When monoclinic Cd7In2Te10 (space group No. 5) is calculated with r2SCAN+rVV10, the formation energy is -0.48 eV per atom.
When tetragonal LiRaBr3 (space group No. 140) is calculated with r2SCAN+rVV10, the formation energy is -2.18 eV per atom.
We ran r2SCAN on orthorhombic MoRuGe (space group No. 62) (non-spin-polarized) and found that its formation energy is -0.07 eV per atom.
When trigonal Sc2ZrN3 (space group No. 164) is calculated with r2SCAN, the formation energy is -2.13 eV per atom.
We ran r2SCAN on HgS2O7 (space group P21/c) and found that its formation energy is -1.15 eV per atom.
We ran r2SCAN on rhombohedral In(SH)S (space group No. 160) and found that its formation energy is -0.49 eV per atom.
We ran PBE on orthorhombic NbNiAs2 (space group No. 62) and found that its formation energy is -0.50 eV per atom.
We ran PBE on γ′-Fe3PdN and found that its formation energy is -0.12 eV per atom.
We ran PBEsol on hexagonal Pd2CuIn (space group No. 187) and found that its formation energy is -0.13 eV per atom.
We ran r2SCAN on hexagonal strontium digermanide (space group No. 191) and found that its formation energy is -0.48 eV per atom.
When Fe3GeN (space group I4/mcm) (no spin) is calculated with r2SCAN, the formation energy is 0.24 eV per atom.
When monoclinic KGe2SbTe4 (space group No. 12) is calculated with r2SCAN+rVV10, the formation energy is -0.30 eV per atom.
We ran PET-OMat-S (machine-learned potential) on tetragonal TiTaNbC3 (space group No. 107) and found that its formation energy is -0.72 eV per atom.
We ran PBE on trigonal IrF9 (space group No. 164) and found that its formation energy is -1.05 eV per atom.
We ran r2SCAN on hexagonal Ba5Tl2In3Sn (space group No. 187) and found that its formation energy is -0.60 eV per atom.
When Tl3PS4 (space group Cmc21) is calculated with r2SCAN+rVV10, the formation energy is -0.47 eV per atom.
We ran r2SCAN on hexagonal TbIrBi (space group No. 186) and found that its formation energy is -0.65 eV per atom.
We ran r2SCAN on La2MnMoO6 (space group P21/c) and found that its formation energy is -2.91 eV per atom.
We ran r2SCAN+rVV10 on monoclinic IrICl2 (space group No. 12) and found that its formation energy is -0.57 eV per atom.
We ran r2SCAN on monoclinic Cs2PbSe2 (space group No. 15) and found that its formation energy is -1.09 eV per atom.
When monoclinic K4Li2HgS4 (space group No. 12) is calculated with r2SCAN+rVV10, the formation energy is -1.22 eV per atom.
We ran r2SCAN on monoclinic Lu2NbO5(OH) (space group No. 4) and found that its formation energy is -3.06 eV per atom.
We ran r2SCAN on trigonal RbKAl2Ge2 (space group No. 164) and found that its formation energy is -0.22 eV per atom.
When GeIBr (space group Pmmn) is calculated with r2SCAN+D4, the formation energy is -0.39 eV per atom.
We ran PBEsol on orthorhombic W3Ag (space group No. 65) and found that its formation energy is 0.32 eV per atom.
When YNI (space group C2/m) is calculated with r2SCAN+rVV10, the formation energy is -1.46 eV per atom.
When trigonal HfSeS (space group No. 156) is calculated with r2SCAN, the formation energy is -1.68 eV per atom.
When TlFeO2 (space group I-4) is calculated with r2SCAN+U, the formation energy is -1.26 eV per atom.
We ran r2SCAN+rVV10 on orthorhombic Ba2HgP2 (space group No. 36) and found that its formation energy is -1.01 eV per atom.
When hexagonal ZrTiAs2 (space group No. 186) is calculated with r2SCAN, the formation energy is -1.19 eV per atom.
We ran PBEsol on orthorhombic AcNi2Th2N5 (space group No. 71) and found that its formation energy is -1.07 eV per atom.
When NiCoSi2 (space group P4/mmm) is calculated with r2SCAN (remark: doubtful: it includes the strain energy of another functional's geometry), the formation energy is -0.26 eV per atom.